Calculated properties

According to PET-OMAD-S (machine-learned potential), ZnPd2In (Fm-3m, cubic) has a unit cell volume of 247.2 Å³, a number of atoms in the cell of 16 and a volume per atom of 15.45 Å³. According to rev-vdW-DF2, TlCl3 (thallium trichloride) (C2/m, monoclinic) has a unit cell volume of 453.0 Å³, a number of atoms in the cell of 16 and a volume per atom of 28.31 Å³. At the r2SCAN-L level, spinel zinc thiochromite (Fd-3m, cubic) shows a volume of the unit cell (Z = 8) of 999.0 Å³. At the r2SCAN level, La2CuSiN4 (P-1, triclinic) shows a unit cell volume of 486.1 Å³ and a number of formula units Z of 4. According to LDA, NaRbTe (F-43m, cubic) has a volume of the unit cell (12 atoms) of 473.7 Å³. At the PBE+U+D3(BJ)-ATM level, ScCu2InO4 (P-3m1, trigonal) shows a cell volume (8 atoms) of 107.3 Å³ and a volume per atom of 13.41 Å³. According to rVV10, C18H10F3NO6S4 (P-1) has a unit cell volume of 960.0 Å³ and a number of atoms in the cell of 84. At the r2SCAN+rVV10 level, SrMgS2O8 (P-3m1) shows a conventional cell volume of 155.4 Å³ and a number of formula units Z of 1. At the r2SCAN level, Ho2RuB6 (Pbam, orthorhombic) shows a unit cell volume (36 atoms) of 379.4 Å³ and a volume per atom of 10.54 Å³. At the r2SCAN level, SrMoF6 (I4/m) shows a volume of the unit cell of 332.3 Å³ and a number of formula units Z of 2. According to revPBE+D3, Ga4SbP3 (P-43m) has a unit cell volume of 183.0 Å³, a number of formula units Z of 1 and a volume per atom of 22.87 Å³. According to r2SCAN, Mn2ZnN (Cmcm, orthorhombic) has a unit cell volume of 188.5 Å³, a number of atoms in the cell of 16 and a volume per atom of 11.78 Å³. At the PBEsol level, CsLuCdSe3 (Cmcm, orthorhombic) shows a unit-cell volume (Z = 4) of 718.6 Å³ and a volume per atom of 29.94 Å³. According to revPBE+D3(BJ), BaZn (Pm-3m) has a cell volume V of 65.54 Å³ and a number of atoms in the cell of 2. At the PET-OMat-S (machine-learned potential) level, KRbSn2I6 (P4/mmm, tetragonal) shows a volume of the conventional unit cell of 492.5 Å³, a number of atoms in the cell of 10 and a volume per atom of 49.25 Å³. At the r2SCAN level, Ta8Al (I4/mmm) shows a volume of the unit cell (Z = 2) of 320.9 Å³ and a volume per atom of 17.83 Å³. At the r2SCAN+rVV10 level, K2(NO2)Br (Pbca) shows a unit-cell volume of 1119 Å³ and a number of atoms in the cell of 48. At the r2SCAN+rVV10 level, wurtzite MgS (P63mc) shows a volume of the unit cell of 90.04 Å³, a number of atoms in the cell of 4 and a volume per atom of 22.51 Å³. At the r2SCAN+rVV10 level, Sr7Sn10As12 (P-1) shows a unit-cell volume of 1624 Å³ and a number of formula units Z of 2. At the r2SCAN level, Mg3IrPt2 (P4/mmm, tetragonal) shows a unit cell volume of 90.78 Å³ and a number of atoms in the cell of 6. According to rev-vdW-DF2, KAuO (I4/mmm, tetragonal) has a volume of the conventional unit cell (24 atoms) of 520.1 Å³. At the SevenNet-0+D3(BJ) (machine-learned potential) level, W2Se3Te (Cm) shows a unit cell volume of 257.7 Å³ and a number of formula units Z of 2. At the r2SCAN level, Sr3SiN3 (R-3) shows a cell volume V (hexagonal axes, Z = 6) of 762.3 Å³. According to r2SCAN, Ho2NiSi (P2_1/m, monoclinic) has a unit cell volume (8 atoms) of 166.5 Å³. According to optB86b-vdW, Hf4Al2CB (P-3m1) has a unit-cell volume of 136.9 Å³, a number of formula units Z of 1 and a volume per atom of 17.12 Å³. According to PET-MAD-S 1.6+D3(BJ) (machine-learned potential), Ga3SeS2 (C2/m, monoclinic) has a volume of the conventional unit cell of 537.6 Å³ and a number of formula units Z of 4. At the r2SCAN level, MgIn2S4 (magnesium indium sulfide) (I-4, tetragonal) shows a unit cell volume (14 atoms) of 357.7 Å³. At the r2SCAN level, Hf3Al3C5 (P63/mmc) shows a cell volume V (22 atoms) of 261.4 Å³ and a volume per atom of 11.88 Å³. According to PET-MAD-S 1.6 (machine-learned potential), stannite Cu2CdSnS4 (I-42m) has a unit cell volume (16 atoms) of 339.5 Å³. According to PBEsol, RhNiCuZn (F-43m) has a unit cell volume (16 atoms) of 193.4 Å³. At the PBEsol level, CdPbS2 (Pmmn) shows a unit cell volume of 181.9 Å³ and a number of atoms in the cell of 8. According to r2SCAN+rVV10, Ca3HfP2Se2 (Cmmm, orthorhombic) has a unit cell volume of 369.4 Å³ and a number of atoms in the cell of 16.